Simulation summary

| Crystal | Symmetry | Functional | Result |
|---|---|---|---|
| Rb3NbBr6 | P2_1/c | r2SCAN+rVV10 | unit cell volume 717.4 Å³; number of atoms in the cell 20; volume per atom 35.87 Å³ |
| In4SeS3 | P3m1 | PET-OMat-S+D3(BJ) (machine-learned potential) | cell volume (8 atoms) 216.9 Å³ |
| BaScCoF7 | C2/c | PBE+U | unit-cell volume (40 atoms) 584.8 Å³; volume per atom 14.62 Å³ |
| RbSb(CO3)F2 | P1 | r²SCAN | unit cell volume (Z = 1) 146.0 Å³ |
| Al2AsSb | P-4m2 | PBEsol+D3(BJ)+SOC | unit-cell volume (4 atoms) 100.6 Å³ |
| KMnF2Cl2 | P4/mmm | HSE03 | cell volume V 122.5 Å³; number of atoms in the cell 6 |
| Pd3Ga | I4/mmm | r²SCAN | unit cell volume (Z = 2) 117.3 Å³; volume per atom 14.66 Å³ |
| In2Si2O7 | Fd-3m | r2SCAN0+SOC | unit cell volume 819.6 Å³; number of formula units Z 8 |
| C20H14F2O3 | P-1 | r2SCAN+rVV10 | unit cell volume 749.6 Å³; number of formula units Z 2 |
| TaVSi | P-62m | GGA-PBEsol | unit cell volume 128.8 Å³; number of atoms in the cell 9 |
| willemite-II trisilicon tetranitride | - | LDA | unit cell volume (Z = 4) 263.5 Å³ |
| dimercury difluoride (HgF) | I4/mmm | r2SCANh | unit cell volume (8 atoms) 147.4 Å³ |
| Ca2Cu2AsSb | Ama2 | r²SCAN | unit cell volume (48 atoms) 1041 Å³; volume per atom 21.69 Å³ |
| HfSe | Pnma | r²SCAN | cell volume V (Z = 4) 158.1 Å³ |
| BaSrTi2O6 | Fm-3m | GGA-PBE | conventional cell volume 504.4 Å³; number of atoms in the cell 40 |
| half-Heusler HfPdSn | F-43m | GGA-PBEsol | volume of the unit cell (Z = 4) 247.3 Å³ |